With rVV10, we obtain for monoclinic PtSeBr₂ (#11) a volume of the unit cell (8 atoms) of 208.5 Å³ and a volume per atom of 26.07 Å³.
With r2SCAN, we obtain for In2ScBN4 (R3m) a volume of the unit cell (hexagonal axes, 24 atoms) of 312.6 Å³.
Calculations on orthorhombic MgHg₂Zn₃Se₆ (#25) with PET-MAD-S 1.6 (machine-learned potential) yield a volume of the unit cell (12 atoms) of 306.1 Å³.
Calculations on BaAl2O4 (I-4) with PBE yield a volume of the unit cell of 228.8 Å³ and a number of atoms in the cell of 14.
With PBEsol, we obtain for rhombohedral Pb₅S₄Se (#166) a volume of the unit cell (hexagonal axes) of 784.5 Å³ and a number of formula units Z of 3.
Calculations on orthorhombic Ag₃GaSiO₅ (#20) with r2SCAN yield a volume of the unit cell (40 atoms) of 542.4 Å³.
With PBEsol, we obtain for triclinic Sr₂Te₃ (#2) a volume of the unit cell (5 atoms) of 179.7 Å³.
With r2SCAN, we obtain for orthorhombic TiCrMo (#74) a volume of the unit cell of 180.2 Å³ and a number of formula units Z of 4.